{"formula": "CdPbSTe", "sg": "R3m, #160", "xc": "r2SCAN", "cell volume V (hexagonal axes, Z = 3) [Å³]": 326.3, "volume per atom [Å³]": 27.19}
{"formula": "Cd₃FeLu₄", "sg": "P4/mmm, #123", "xc": "r2SCAN+rVV10", "cell volume V [Å³]": 174.7, "number of formula units Z": 1}
{"formula": "tetragonal Fe2As", "sg": "P4/nmm", "xc": "r2SCAN", "cell volume V [Å³]": 78.18, "number of atoms in the cell": 6}
{"formula": "orthorhombic LaInO3", "sg": "Pnma", "xc": "r2SCAN", "cell volume V (Z = 4) [Å³]": 282.2}
{"formula": "Zr4CN2", "sg": "I-4m2", "xc": "r2SCAN+D3(BJ)-ATM+SOC", "cell volume V [Å³]": 197.6, "number of formula units Z": 2}
{"formula": "pyrochlore bismuth zirconate", "xc": "r2SCAN", "cell volume V (88 atoms) [Å³]": 1233, "volume per atom [Å³]": 14.01}
{"formula": "beta-selenium(IV) chloride", "xc": "MACE-MPA-0 (a learned potential that was trained on PBE), at its own relaxed structure and not DFT's", "cell volume V [Å³]": 2686, "number of atoms in the cell": 80, "volume per atom [Å³]": 33.57}
{"formula": "Al₂Ir", "sg": "C2/m, #12", "xc": "PET-OMat-S (machine-learned potential)", "cell volume V [Å³]": 178.8, "number of formula units Z": 4}
{"formula": "HfNbNO3", "sg": "P21", "xc": "PET-OMat-S (machine-learned potential)", "cell volume V (Z = 2) [Å³]": 138.1}
{"formula": "B₄MoRu₂", "sg": "Immm, #71", "xc": "PBEsol", "cell volume V (14 atoms) [Å³]": 127.7}
{"formula": "Ca₅MgSSe₅", "sg": "Cm, #8", "xc": "r2SCAN", "cell volume V [Å³]": 593.2, "number of atoms in the cell": 24}
{"formula": "Al6NP4As", "sg": "P3m1", "xc": "CHGNet 0.3.0 (machine-learned potential)", "cell volume V (Z = 1) [Å³]": 233.2}
{"formula": "RbCdF3", "sg": "I4/mcm", "xc": "r2SCAN", "cell volume V (20 atoms) [Å³]": 342.2}
{"formula": "CaHMgN", "sg": "Imma, #74", "xc": "PBE", "cell volume V (Z = 4) [Å³]": 218.9}
{"formula": "LaAlO₃ (lanthanum aluminum oxide)", "sg": "P3m1, #156", "xc": "RPBE", "cell volume V [Å³]": 71.29, "number of atoms in the cell": 5, "volume per atom [Å³]": 14.26}
{"formula": "Ag₃Al₅", "sg": "Cm, #8", "xc": "PET-OMat-S (machine-learned potential)", "cell volume V (Z = 2) [Å³]": 269.7}